Computed values

Task: estimate the PBE+U result for SrCrNiO4 in Pmmn.
Answer: unit-cell volume 359.0 Å³ and number of atoms in the cell 28

Task: estimate the GGA-PBEsol result for FrCs5H2F4 in C2/m.
Answer: unit-cell volume (Z = 2) 670.4 Å³

Q: What does GGA-PBEsol give for Nb3In in P6_3/mmc, hexagonal?
A: The conventional cell volume (8 atoms) is 147.1 Å³.

Q: What does HSE give for Cu2SO in Fmmm, orthorhombic (remark: doubtful: it relaxed to a cell whose proportions differ from the given one's by over 8%)?
A: The unit cell volume is 474.8 Å³ and the number of formula units Z is 8.

Q: What does r2SCAN+U give for V3SiO6 in I4_1/amd, tetragonal?
A: The unit cell volume (80 atoms) is 840.0 Å³.

Q: What does GGA-PBEsol give for TaNi4Zn in F-43m, cubic?
A: The unit cell volume (Z = 4) is 285.5 Å³.

Task: estimate the SevenNet-0 (machine-learned potential) result for MgNiH3 in Pm-3m, cubic.
Answer: unit cell volume (5 atoms) 37.29 Å³

Task: estimate the GGA-PBE result for Nb4ReRu3 in Im-3m, cubic.
Answer: cell volume V (16 atoms) 257.1 Å³

Q: What does GGA-PBEsol give for Cr3Ge2 in P-6m2, hexagonal?
A: The volume of the conventional unit cell is 67.40 Å³, the number of atoms in the cell is 5 and the volume per atom is 13.48 Å³.

Task: estimate the r²SCAN result for Ti6PdAg in Pm-3, cubic.
Answer: unit cell volume 131.3 Å³, number of atoms in the cell 8 and volume per atom 16.41 Å³

Task: estimate the r²SCAN result for Pt3Ga2Al4 in I4/mmm.
Answer: cell volume 309.8 Å³, number of atoms in the cell 18 and volume per atom 17.21 Å³

Task: estimate the r²SCAN result for Mg3NbN3F in R3m, rhombohedral.
Answer: volume of the conventional unit cell (hexagonal axes, Z = 3) 264.0 Å³ and volume per atom 11.00 Å³